Simulation summary

Heusler Co₂FeSi
functional: r2SCAN+rVV10
magnetic moment: 5.98 μB/formula unit

Sr₂SeS (#166)
functional: r²SCAN
magnetic moment: 0.00 μB per formula unit

PdCrTe₄ (#10)
functional: HLE17
remark: other calculations of this phase find no net moment
total spin moment: 2.74 μB/formula unit

Cs3NaPb4 (Cmcm)
functional: PBE
magnetic moment: 0.00 μB per formula unit

Mg₃ZnSe₄ (#215)
functional: r2SCANh
total magnetic moment: 0.00 μB/formula unit

CrVO₂F₆ (#8)
functional: r2SCAN+rVV10
remark: the magnetic order is undecided
total magnetic moment: 1.0 μB/formula unit

MnFeNi₆ (#123)
functional: PBE
total spin moment per formula unit: 9.87 μB

MnTaO₃F (#9)
functional: HSE06
magnetic moment: 0.00 μB/formula unit

Cu2Br3 (R-3c)
functional: PBEsol
total magnetic moment per formula unit: 0.44 μB

Ac8(AsO3)7(AsO4) (P1)
functional: LDA
net moment per formula unit: 0.00 μB

Sc₄AlN₄ (#139)
functional: r²SCAN
magnetic moment per formula unit: 0.00 μB

Ti₃ZnN (#221)
functional: r²SCAN
magnetic moment: 0.00 μB per formula unit

CaAs₂O₆ (#62)
functional: r²SCAN
total spin moment per formula unit: 0.00 μB

RbNaGd₂O₄ (#63)
functional: PBE
net moment: 0.00 μB per formula unit

CrNiTe2 (P-3m1)
functional: PBE
remark: another spin order may be lower
total magnetic moment: 2.63 μB per formula unit

MgMnP₄O₁₂ (#15)
functional: r2SCAN+U
net magnetic moment per formula unit: 0.00 μB

Ba₂ZrSnO₆ (#225)
functional: PBE
net moment: 0.00 μB per formula unit

FeHfF₇ (#11)
functional: PBE+U
total magnetic moment: 0.00 μB per formula unit

YPd₃S₄ (#223)
functional: r2SCAN+rVV10
magnetic moment: 0.00 μB per formula unit

Y₃TiN (#221)
functional: PBEsol
remark: doubtful: two programs disagree under PBEsol
total spin moment per formula unit: 0.00 μB

NaBa2Nb5O15 (P4bm)
functional: r²SCAN
magnetic moment: 0.00 μB/formula unit

Pr₂CuO₄ (praseodymium cuprate) (#64)
functional: r²SCAN
remark: 4f moments left out
net moment: 0.00 μB/formula unit

ZnAl₃GeN₅ (#8)
functional: BEEF-vdW
net magnetic moment: 0.00 μB/formula unit

CuIn₄SbF₂₀ (#2)
functional: HSE06+D3
remark: the magnetic order is undecided
net magnetic moment per formula unit: 0.00 μB

FeIrNiAl (Pmmm)
functional: PBEsol+SOC
remark: another spin order may be lower
magnetic moment per formula unit: 3.44 μB

V₆Zn₂CSe (#123)
functional: PBEsol
remark: another spin order may be lower
net magnetic moment: 2.34 μB/formula unit

LuPuO4 (Fddd)
functional: r²SCAN
magnetic moment: 3.0 μB/formula unit

Na2Zn2O3 (P41212)
functional: r²SCAN
magnetic moment per formula unit: 0.00 μB

Co4CuGa5 (P4/mmm)
functional: r2SCAN+rVV10
remark: other calculations of this phase find no net moment
magnetic moment: 2.02 μB/formula unit

HoHI₂ (#194)
functional: r2SCAN+rVV10
remark: 4f moments left out
magnetic moment: 0.00 μB/formula unit

CoNiO₃ (#148)
functional: PBEsol
total magnetic moment: 1.00 μB/formula unit

LiV₂F₇ (#15)
functional: r²SCAN
magnetic moment: 4.0 μB per formula unit